{"formula": "CuSiO3", "sg": "C2/c", "xc": "rev-vdW-DF2", "cell volume (Z = 4) [Å³]": 209.2}
{"formula": "K2ZnN12", "sg": "I-42m", "xc": "r²SCAN", "volume of the unit cell (30 atoms) [Å³]": 515.1, "volume per atom [Å³]": 17.17}
{"formula": "Sc5In2N7", "sg": "I-4m2", "xc": "PW91", "unit cell volume (Z = 2) [Å³]": 422.8}
{"formula": "Al2Pt2VTa", "sg": "P-4m2", "xc": "PET-OMat-S (machine-learned potential)", "unit cell volume [Å³]": 107.2, "number of formula units Z": 1}
{"formula": "Al2Cu", "sg": "I4/mmm", "xc": "WC", "unit cell volume [Å³]": 86.14, "number of atoms in the cell": 6}
{"formula": "PtTi", "sg": "Pnma", "xc": "EAM (force field)", "remark": "doubtful: it relaxed to a cell whose proportions differ from the given one's by over 8%", "conventional cell volume [Å³]": 129.3, "number of formula units Z": 4}
{"formula": "Ni2PtMo", "sg": "Pmm2", "xc": "r²SCAN", "cell volume (Z = 1) [Å³]": 51.48}
{"formula": "Ti4PdCu", "sg": "Cmmm", "xc": "MACE-MPA-0 (machine-learned potential)", "unit-cell volume (Z = 2) [Å³]": 187.8, "volume per atom [Å³]": 15.65}
{"formula": "K2SnAs2S6", "sg": "P-3", "xc": "r²SCAN", "unit-cell volume (Z = 1) [Å³]": 284.6}
{"formula": "ZnCl2", "sg": "Pnnm", "xc": "PET-OMAD-S (machine-learned potential)", "unit-cell volume [Å³]": 122.1, "number of formula units Z": 2}
{"formula": "TiInTe2", "sg": "P4/mmm", "xc": "SevenNet-0 (machine-learned potential)", "volume of the conventional unit cell (4 atoms) [Å³]": 110.1}
{"formula": "CaAl4", "sg": "Fmmm", "xc": "PET-MAD-S 1.6 (machine-learned potential)", "unit cell volume (20 atoms) [Å³]": 420.5}
{"formula": "Pd12Th3Hf", "sg": "P-3m1", "xc": "r²SCAN", "conventional cell volume (Z = 1) [Å³]": 284.6, "volume per atom [Å³]": 17.79}
{"formula": "CaCs2Se2", "sg": "Ibam", "xc": "PET-OMAD-S (machine-learned potential)", "conventional cell volume [Å³]": 810.2, "number of formula units Z": 4, "volume per atom [Å³]": 40.51}
{"formula": "NiMnTi2O6", "sg": "P1", "xc": "r2SCAN+U", "unit cell volume [Å³]": 210.8, "number of formula units Z": 2}
{"formula": "GaScN2", "sg": "R-3m", "xc": "PET-OMAD-S (machine-learned potential)", "unit-cell volume (hexagonal axes) [Å³]": 123.3, "number of formula units Z": 3}
{"formula": "Pb2RbKO3", "sg": "R-3m", "xc": "MACE-MPA-0 (machine-learned potential)", "unit cell volume (hexagonal axes) [Å³]": 546.4, "number of formula units Z": 3}
{"formula": "GaAl", "sg": "R-3m", "xc": "GGA-PBEsol", "volume of the conventional unit cell (hexagonal axes) [Å³]": 101.8, "number of formula units Z": 3, "volume per atom [Å³]": 16.97}
{"formula": "SnCd4S5", "sg": "I4/mmm", "xc": "PET-OMAD-S (machine-learned potential)", "unit cell volume [Å³]": 408.1, "number of formula units Z": 2, "volume per atom [Å³]": 20.41}
{"formula": "Cr3Au5", "sg": "Cmmm", "xc": "r²SCAN", "remark": "not the ground state", "unit cell volume (Z = 2) [Å³]": 272.9}
{"formula": "hexagonal CdTe", "xc": "PET-OMat-S (machine-learned potential)", "unit cell volume [Å³]": 145.5, "number of atoms in the cell": 4, "volume per atom [Å³]": 36.37}
{"formula": "MoAlN2", "sg": "P-3m1", "xc": "revTPSS", "conventional cell volume (Z = 1) [Å³]": 36.96}
{"formula": "Na2Al4O7", "sg": "P-1", "xc": "r²SCAN", "volume of the unit cell (26 atoms) [Å³]": 266.2, "volume per atom [Å³]": 10.24}
{"formula": "Al4CuNi2Pt", "sg": "P4mm", "xc": "r²SCAN", "volume of the unit cell (8 atoms) [Å³]": 101.6}